Simulation summary

CrGa2MoO6 (C2/c) | r²SCAN+U | max. phonon frequency 769 cm-1 | highest zone-center longitudinal optical phonon frequency 767 cm-1 | DOS-weighted average phonon frequency ωav 396 cm-1 | equivalent Debye temperature for the first phonon frequency moment 759 K | width of the largest phonon bandgap 16 cm-1 | E_ZPE 73.6 meV atom⁻¹
Co5Ga7Zr (Imm2) | r²SCAN+SOC | spin magnetization 0.43 T